Simulation summary

Nb3S8W [R3m, rhombohedral] / r2SCAN+rVV10 / cell volume V (hexagonal axes, Z = 3) 692.3 Å³
C4NZr5 [R-3m, rhombohedral] / r2SCAN / cell volume V (hexagonal axes, 30 atoms) 387.0 Å³ / volume per atom 12.90 Å³
CoMo5 [Cmmm, orthorhombic] / PBEsol / cell volume V (Z = 2) 175.5 Å³
ordered Hf0.75Ti0.25O2 [I-42m, tetragonal] / PBEsol / cell volume V 255.8 Å³ / number of atoms in the cell 24
TlY5Te5 [Cm] / r2SCAN / cell volume V 707.1 Å³ / number of formula units Z 2
CuIn2NaSe4 [Ama2, orthorhombic] / SevenNet-0+D3(BJ) (machine-learned potential) / cell volume V 842.8 Å³ / number of atoms in the cell 32 / volume per atom 26.34 Å³
2H-tungsten(IV) selenide [P6_3/mmc, hexagonal] / r2SCAN+rVV10+SOC / cell volume V 123.9 Å³ / number of atoms in the cell 6 / volume per atom 20.66 Å³
Hf2O8SiW [I-4m2, tetragonal] / PBEsol / cell volume V 281.0 Å³ / number of atoms in the cell 24
cubic tantalum monocarbide / PBEsol / cell volume V 87.82 Å³ / number of atoms in the cell 8
Ni2Ru [C2/m, monoclinic] / r2SCAN / cell volume V 139.3 Å³ / number of formula units Z 4
Li2S4ThTl2 [C2/m, monoclinic] / r2SCAN / cell volume V (Z = 2) 439.6 Å³
Ca2Cd2SiGe [Imma] / LDA / cell volume V (24 atoms) 531.7 Å³ / volume per atom 22.15 Å³
MnB4O7 [Cmcm] / r2SCAN+U / cell volume V (48 atoms) 375.8 Å³ / volume per atom 7.830 Å³
Hf2N4TiZr3 [Cm, monoclinic] / PBEsol / cell volume V 270.0 Å³ / number of formula units Z 2
MoN6Na3Np2 [C2/m, monoclinic] / r2SCAN / cell volume V 321.6 Å³ / number of atoms in the cell 24
NbO6PbSc2 [R32, rhombohedral] / SevenNet-l3i5 (machine-learned potential) / cell volume V (hexagonal axes, Z = 3) 400.1 Å³